Computed values

At the r2SCAN+rVV10 shifted to the HSE06 gap level, Br2Cl2CuRb2 (space group Cmce, no. 64) shows a calculated absorption edge offset above Eg of 0.28 eV, a direct absorption onset at α = 10 μm⁻¹ of 2.84 eV, an α_direct at λ = 589 nm of 0.00 per μm and a limiting efficiency of a 0.5-micrometre-thick solar cell based on the direct absorption spectrum of 9.8 %.
According to BEEF-vdW, Ba2HfO6Zr (space group Fm-3m, no. 225) (-1% equibiaxial strain in (001)) has a softest optical mode frequency at q = 0 (negative if unstable) of -40.28 cm^-1.
At the r2SCAN+rVV10 with HSE06 band edges level, the rhombohedral GeSb2Te4 (0001)/orthorhombic BaCu2Se2 (101) interface shows a conduction band lineup (GeSb2Te4 measured from BaCu2Se2) of -1.40 eV.
According to r²SCAN, Au7Pd (space group Fm-3m, no. 225) has a mass per unit volume of 17.95 g/cm³, a ⟨dNN⟩ of 2.896 Å, a cell parameter a of 8.191 Å and an average Au-site bond length (12 nearest neighbors) of 2.896 Å.
At the HSE06+SOC level, conduction electrons in La6O12W (space group R-3, no. 148) (remark: The electrons are so heavy that they may hop rather than move in bands, which the calculation assumes) shows a thermopower at 900 K for a doping level of 1e+18 cm⁻³ of -783 μV/K, a thermopower at 900 K for a doping level of 1e+19 cm⁻³ of -584 μV/K, a thermopower at 900 K for a doping level of 1e+20 cm⁻³ of -385 μV/K and a thermopower at 900 K for a doping level of 1e+21 cm⁻³ of -180 μV/K.
At the GFN1-xTB (tight binding) level, InGa4AlN6 (space group P3m1) shows an atomic volume of 13.5 Å^3/atom.
According to r2SCAN+rVV10, IrNi2Se6 (space group C2/m, no. 12) has an ωp of 3.04 eV, a root mean square (RMS) electron velocity on the Fermi surface of 5.21 ×10⁵ m/s, a ρλ of 30.1 ×10⁻¹⁶ Ω m², a min. plasma freq. of 2.43 eV, a largest principal plasma frequency of 3.36 eV and a product of bulk resistivity and mean free path (ρ0λ) along the optimal axis of 25.3 ×10⁻¹⁶ Ω m².
At the r2SCAN+rVV10 level, CuIn5Se8 (space group P-42m, no. 111) (T = 300 K) shows a lattice thermal conductivity κL of an individual 100 nm crystallite along the a axis of 2.2 W m⁻¹ K⁻¹, an intragrain lattice thermal conductivity along b for a grain size of 100 nm of 2.2 W m⁻¹ K⁻¹ and a phonon thermal conductivity in the c direction inside one 100 nm grain of 1.6 W m⁻¹ K⁻¹.
At the r2SCAN+rVV10 shifted to the HSE06 gap level, Br2F4Rb2Sn (space group I4/mmm, no. 139) shows a direct absorption onset at α = 1 μm⁻¹ of 5.23 eV, a calculated absorption edge offset above Eg of 0.30 eV, a direct absorption onset at α = 10 μm⁻¹ of 5.76 eV, an α_direct at λ = 589 nm of 0.00 per μm and a limiting efficiency of a 0.5-micrometre-thick solar cell based on the direct absorption spectrum of 0.0 %.
At the r²SCAN level, Ir3Y2Zr5 (space group Cmc2_1, no. 36) shows an atomic volume of 21.9 Å^3/atom.
According to PBEsol, gallium tantalate (space group Cmmm, no. 65) has a ΔHf of -2.47 eV/atom.
At the r²SCAN level, Na3La2(BO3)3 (space group Amm2) shows an ε_inf of 3.01, an ionic dielectric constant of 9.12, an index of refraction (n) of 1.74, a Δn of 0.026, a sub-bandgap reflectance of 0.072 and an electronic part of the polarisability (αel) of 20.4 Å³ per formula unit.